Computed values

Within r2SCAN+rVV10, the francium silver titanium selenide Fr2Ag2TiSe4 (C222) is found to have an electron effective mass m_e* along the a direction of 0.74 m₀, an electron effective mass along [010] of 1.1 m₀ and a m_e*[001] of 1.1 m₀.